Computed values

ErPtZn (space group Pnma) | DFT (r2SCAN) | intraband plasma frequency 4.21 eV | Fermi velocity v_F (rms) 5.47 ×10⁵ m/s | product of resistivity and mean free path 16.4 ×10⁻¹⁶ Ω m² | minimum unscreened plasma frequency 3.09 eV | largest principal plasma frequency 4.95 eV | best-axis ρλ 11.2 ×10⁻¹⁶ Ω m²
Sc2Pd3In2 (space group R-3m) | DFT (r2SCAN) | intraband plasma frequency 3.21 eV | Fermi velocity v_F (rms) 4.76 ×10⁵ m/s | product of resistivity and mean free path 25.3 ×10⁻¹⁶ Ω m² | minimum unscreened plasma frequency 2.80 eV | largest principal plasma frequency 3.89 eV | best-axis ρλ 18.8 ×10⁻¹⁶ Ω m²
TiZr₃C₂Se₂ (space group P3m1, #156) | DFT (r2SCAN) | intraband plasma frequency 2.51 eV | Fermi velocity v_F (rms) 4.41 ×10⁵ m/s | product of resistivity and mean free path 40.0 ×10⁻¹⁶ Ω m² | minimum unscreened plasma frequency 1.96 eV | largest principal plasma frequency 2.75 eV | best-axis ρλ 33.8 ×10⁻¹⁶ Ω m²
InY (space group Pnma, #62) | DFT (r2SCAN) | intraband plasma frequency 2.61 eV | Fermi velocity v_F (rms) 3.65 ×10⁵ m/s | product of resistivity and mean free path 28.2 ×10⁻¹⁶ Ω m² | minimum unscreened plasma frequency 2.39 eV | largest principal plasma frequency 2.87 eV | best-axis ρλ 22.7 ×10⁻¹⁶ Ω m²